First-principles data

With Meep, on r²SCAN with the gap of HSE06, we obtain for zinc oxide [P6_3mc] an efficiency of one zone of a flat lens at a wavelength of 633 nm of 28.6 %.